Simulation summary

Task: estimate the HSE06 with spin-orbit coupling where it matters, averaged at 300 K, over all directions result for alpha-gallium germanium telluride (carriers: both).
Answer: direction-averaged hole mass from HSE06 0.22 m_e